Calculated properties

compound	space group	functional	result
SrRh2Si2 (strontium rhodium silicide)	Fddd	r2SCAN meta-GGA	bare intraband plasma frequency ħω_p 2.55 eV; minimum Drude plasma frequency over polarization directions 1.51 eV; ħω of the lowest plasmon 15.40 eV; plasmonic figure of merit −ε′/ε″ at 633 nm 0.06; percentage of solar radiation absorbed by an opaque slab 50 %; visible light transmittance of a 10 nm film 44 %
SrIrAl2 intermetallic	R3m	r2SCAN meta-GGA	bare intraband plasma frequency ħω_p 4.43 eV; minimum Drude plasma frequency over polarization directions 1.58 eV; ħω of the lowest plasmon 12.86 eV; plasmonic figure of merit −ε′/ε″ at 633 nm 0.72; percentage of solar radiation absorbed by an opaque slab 42 %; visible light transmittance of a 10 nm film 45 %
Zr6SnTe (zirconium tin telluride)	Pm-3	r2SCAN meta-GGA	bare intraband plasma frequency ħω_p 3.80 eV; ħω of the lowest plasmon 17.35 eV; plasmonic figure of merit −ε′/ε″ at 633 nm 0.18; percentage of solar radiation absorbed by an opaque slab 39 %; visible light transmittance of a 10 nm film 24 %; average interband ε₂ between 800 and 2500 nm 40
La2RhGa7 intermetallic	P-4m2	r2SCAN meta-GGA	bare intraband plasma frequency ħω_p 3.30 eV; minimum Drude plasma frequency over polarization directions 2.43 eV; ħω of the lowest plasmon 13.68 eV; plasmonic figure of merit −ε′/ε″ at 633 nm 0.19; percentage of solar radiation absorbed by an opaque slab 38 %; visible light transmittance of a 10 nm film 17 %
Dy4Ni13C4 (dysprosium nickel carbide)	Cmmm	r2SCAN meta-GGA	bare intraband plasma frequency ħω_p 2.11 eV; minimum Drude plasma frequency over polarization directions 1.88 eV; ħω of the lowest plasmon 13.98 eV; plasmonic figure of merit −ε′/ε″ at 633 nm 0.06; percentage of solar radiation absorbed by an opaque slab 44 %; visible light transmittance of a 10 nm film 27 %
Mg4In2Ga intermetallic	Immm	r2SCAN meta-GGA	bare intraband plasma frequency ħω_p 5.90 eV; minimum Drude plasma frequency over polarization directions 3.21 eV; ħω of the lowest plasmon 11.65 eV; plasmonic figure of merit −ε′/ε″ at 633 nm 0.83; percentage of solar radiation absorbed by an opaque slab 21 %; visible light transmittance of a 10 nm film 11 %
YMg8Cu4	I4/mmm	r2SCAN meta-GGA	bare intraband plasma frequency ħω_p 4.62 eV; minimum Drude plasma frequency over polarization directions 4.48 eV; ħω of the lowest plasmon 11.72 eV; plasmonic figure of merit −ε′/ε″ at 633 nm 0.61; percentage of solar radiation absorbed by an opaque slab 26 %; visible light transmittance of a 10 nm film 27 %
Ni3Ir intermetallic	Pm-3m	r2SCAN meta-GGA	bare intraband plasma frequency ħω_p 6.38 eV; plasmonic figure of merit −ε′/ε″ at 633 nm 0.57; percentage of solar radiation absorbed by an opaque slab 26 %; visible light transmittance of a 10 nm film 16 %; average interband ε₂ between 800 and 2500 nm 47
Ge1 Sb6 Zr10	P-31m	r2SCAN meta-GGA	bare intraband plasma frequency ħω_p 2.32 eV; minimum Drude plasma frequency over polarization directions 1.96 eV; ħω of the lowest plasmon 17.42 eV; plasmonic figure of merit −ε′/ε″ at 633 nm 0.01; percentage of solar radiation absorbed by an opaque slab 45 %; visible light transmittance of a 10 nm film 28 %
Y2MgCu3	P-3m1	r2SCAN meta-GGA	bare intraband plasma frequency ħω_p 3.62 eV; minimum Drude plasma frequency over polarization directions 3.39 eV; ħω of the lowest plasmon 12.43 eV; plasmonic figure of merit −ε′/ε″ at 633 nm 0.58; percentage of solar radiation absorbed by an opaque slab 36 %; visible light transmittance of a 10 nm film 47 %
Mg5Pt6Zn intermetallic	Immm	r2SCAN meta-GGA	bare intraband plasma frequency ħω_p 6.99 eV; minimum Drude plasma frequency over polarization directions 5.59 eV; ħω of the lowest plasmon 16.23 eV; plasmonic figure of merit −ε′/ε″ at 633 nm 0.74; percentage of solar radiation absorbed by an opaque slab 28 %; visible light transmittance of a 10 nm film 29 %
BaLaZn2Si2 (barium lanthanum zinc silicide)	P-3m1	r2SCAN meta-GGA	bare intraband plasma frequency ħω_p 2.45 eV; minimum Drude plasma frequency over polarization directions 1.16 eV; ħω of the lowest plasmon 11.85 eV; percentage of solar radiation absorbed by an opaque slab 56 %; visible light transmittance of a 10 nm film 35 %; energy width ΔE of the hyperbolic window 0.00 eV
Pt5AgZn6 intermetallic	Cmmm	r2SCAN meta-GGA	bare intraband plasma frequency ħω_p 6.94 eV; minimum Drude plasma frequency over polarization directions 6.07 eV; ħω of the lowest plasmon 15.48 eV; plasmonic figure of merit −ε′/ε″ at 633 nm 0.58; percentage of solar radiation absorbed by an opaque slab 33 %; visible light transmittance of a 10 nm film 35 %
Sr2Ir5B4 (strontium iridium boride)	Fmmm	r2SCAN meta-GGA	bare intraband plasma frequency ħω_p 3.44 eV; minimum Drude plasma frequency over polarization directions 3.24 eV; ħω of the lowest plasmon 15.18 eV; percentage of solar radiation absorbed by an opaque slab 52 %; visible light transmittance of a 10 nm film 24 %; energy width ΔE of the hyperbolic window 0.00 eV
Zr2Pd9In intermetallic	P4/mmm	r2SCAN meta-GGA	bare intraband plasma frequency ħω_p 3.06 eV; minimum Drude plasma frequency over polarization directions 2.79 eV; ħω of the lowest plasmon 9.24 eV; percentage of solar radiation absorbed by an opaque slab 43 %; visible light transmittance of a 10 nm film 10 %; energy width ΔE of the hyperbolic window 0.00 eV
CaZnGa4 intermetallic	Cmcm	r2SCAN meta-GGA	bare intraband plasma frequency ħω_p 5.42 eV; minimum Drude plasma frequency over polarization directions 4.95 eV; ħω of the lowest plasmon 13.43 eV; plasmonic figure of merit −ε′/ε″ at 633 nm 0.78; percentage of solar radiation absorbed by an opaque slab 24 %; visible light transmittance of a 10 nm film 14 %
Nb1 S1 Se2	P21/m	r2SCAN+rVV10	bare intraband plasma frequency ħω_p 4.82 eV; minimum Drude plasma frequency over polarization directions 1.65 eV; ħω of the lowest plasmon 20.33 eV; percentage of solar radiation absorbed by an opaque slab 56 %; energy width ΔE of the hyperbolic window 0.98 eV
HfNb2Si2 (hafnium niobium silicide)	P4/mbm	r2SCAN meta-GGA	bare intraband plasma frequency ħω_p 2.67 eV; minimum Drude plasma frequency over polarization directions 2.39 eV; ħω of the lowest plasmon 19.62 eV; percentage of solar radiation absorbed by an opaque slab 45 %; visible light transmittance of a 10 nm film 21 %; energy width ΔE of the hyperbolic window 0.00 eV
TiV5C6 (titanium vanadium carbide)	C2/m	r2SCAN meta-GGA	bare intraband plasma frequency ħω_p 4.75 eV; minimum Drude plasma frequency over polarization directions 4.31 eV; ħω of the lowest plasmon 12.68 eV; percentage of solar radiation absorbed by an opaque slab 45 %; visible light transmittance of a 10 nm film 18 %; energy width ΔE of the hyperbolic window 0.00 eV
B2 Ge1 Ru5 Ti2	P4/mbm	r2SCAN meta-GGA	bare intraband plasma frequency ħω_p 3.35 eV; minimum Drude plasma frequency over polarization directions 2.06 eV; percentage of solar radiation absorbed by an opaque slab 47 %; visible light transmittance of a 10 nm film 15 %; energy width ΔE of the hyperbolic window 0.00 eV; average interband ε₂ between 800 and 2500 nm 19
Ba3Au2Zn2 intermetallic	Immm	r2SCAN meta-GGA	bare intraband plasma frequency ħω_p 3.23 eV; minimum Drude plasma frequency over polarization directions 2.72 eV; ħω of the lowest plasmon 7.29 eV; plasmonic figure of merit −ε′/ε″ at 633 nm 0.78; percentage of solar radiation absorbed by an opaque slab 37 %; visible light transmittance of a 10 nm film 39 %
Sc2Ru5GaB2 (scandium ruthenium gallium boride)	P4/mbm	r2SCAN meta-GGA	bare intraband plasma frequency ħω_p 3.77 eV; minimum Drude plasma frequency over polarization directions 2.31 eV; ħω of the lowest plasmon 21.70 eV; plasmonic figure of merit −ε′/ε″ at 633 nm 0.02; percentage of solar radiation absorbed by an opaque slab 43 %; visible light transmittance of a 10 nm film 38 %
ScZrRhPd intermetallic	F-43m	r2SCAN meta-GGA	bare intraband plasma frequency ħω_p 5.47 eV; ħω of the lowest plasmon 11.11 eV; plasmonic figure of merit −ε′/ε″ at 633 nm 0.54; percentage of solar radiation absorbed by an opaque slab 40 %; visible light transmittance of a 10 nm film 48 %; average interband ε₂ between 800 and 2500 nm 27
Sc2Pd9Bi intermetallic	P4/mmm	r2SCAN meta-GGA	bare intraband plasma frequency ħω_p 2.81 eV; minimum Drude plasma frequency over polarization directions 2.19 eV; percentage of solar radiation absorbed by an opaque slab 42 %; visible light transmittance of a 10 nm film 14 %; energy width ΔE of the hyperbolic window 0.00 eV; average interband ε₂ between 800 and 2500 nm 37